Compound, Symmetry, Theory, Result
DyS4ScTl2, No. 10, r2SCAN, minimum Sc–S interatomic distance 2.62 angstrom; minimum Dy–S interatomic distance 2.72 angstrom; minimum Tl–S interatomic distance 3.18 angstrom
C8H16CuN2O5, No. 59, r2SCAN+rVV10, minimum H–O interatomic distance 0.98 angstrom; minimum H–C interatomic distance 1.09 angstrom; minimum C–O interatomic distance 1.24 angstrom; minimum N–C interatomic distance 1.48 angstrom; minimum Cu–O interatomic distance 1.96 angstrom